DFT results

hexagonal HoAgSn (P6$_{3}$mc)
functional: DFT-HSE06
thermopower of the undoped material at 300 K assuming DOS-proportional scattering: 8 μV/K
thermopower of the undoped material at 600 K assuming DOS-proportional scattering: 20 μV/K
thermopower of the undoped material at 900 K assuming DOS-proportional scattering: 26 μV/K

glassy SrTiO$_{3}$, In incorporated on the Ti site, mean over sites, Fermi level at the valence band's top, against tetragonal In and ω-Ti
functional: DFT-r2SCAN
remark: the same calculation in HSE06 failed its lab check; a learned potential made the glass
formation energy E^f[X^q] at q = 0: 7.33 eV
formation energy E^f[X^q] at q = -1: 7.61 eV
formation energy E^f[X^q] at q = -2: 11.24 eV
formation energy E^f[X^q] at q = -3: 14.23 eV